Computed values

Crystal	Space group	Functional	Result
Sr2TeSe5	Cmm2	r2SCAN meta-GGA	unit cell volume 434.9 Å³; number of formula units Z 2; volume per atom 27.18 Å³
cubic SrF2	-	r2SCAN meta-GGA	volume of the conventional unit cell 194.2 Å³; number of formula units Z 4
TaNiGa	F-43m	MS-PBEl	unit cell volume 183.8 Å³; number of atoms in the cell 12
aluminum nitride AlN	P-6m2, hexagonal	rSCAN	unit cell volume (2 atoms) 17.57 Å³
manganese hafnium chloride MnHfCl6	R-3, rhombohedral	DFT (PBEsol)	volume of the unit cell (hexagonal axes) 565.1 Å³; number of atoms in the cell 24
Cu5Ge	R32	optB86b-vdW	conventional cell volume (hexagonal axes) 220.5 Å³; number of formula units Z 3; volume per atom 12.25 Å³
defect chalcopyrite ZnGa2S4	I-4	r²SCAN+rVV10	cell volume (Z = 2) 288.1 Å³
SnRaCl5F	Cm, monoclinic	r2SCAN meta-GGA	cell volume (Z = 2) 435.3 Å³; volume per atom 27.21 Å³
La2Pt3Pb2Bi2 intermetallic	P-4m2, tetragonal	r²SCAN+rVV10	unit cell volume 481.7 Å³; number of formula units Z 2; volume per atom 26.76 Å³
TaAl2N3O	Immm, orthorhombic	HISS	cell volume V 164.8 Å³; number of atoms in the cell 14
Cs2Sr2BiAs	P4mm	PET-OMAD-S (machine-learned potential)	unit cell volume 263.8 Å³; number of formula units Z 1
lead tin titanium oxide Pb3SnTi2O9	Pm, monoclinic	DFT (PBEsol)	volume of the conventional unit cell (15 atoms) 193.4 Å³